Crystal & Space group & Theory & Remark & Result \\
\hline
Pd5SiSn & R3m & PET-MAD-S 1.6 (machine-learned potential) & - & unit cell volume (hexagonal axes, 21 atoms) 348.2 Å³ \\
hexagonal CsMo₃S₃ & P6₃/m & r2SCAN+rVV10 & - & conventional cell volume (Z = 2) 327.5 Å³; volume per atom 23.39 Å³ \\
orthorhombic HfCo₅NiGe₆ & Cmm2 & PBEsol & - & conventional cell volume (26 atoms) 331.8 Å³; volume per atom 12.76 Å³ \\
rhombohedral IrCo₂NiGa₄ & R3̄m & HSE12s & doubtful & unit cell volume (hexagonal axes) 313.4 Å³; number of formula units Z 3 \\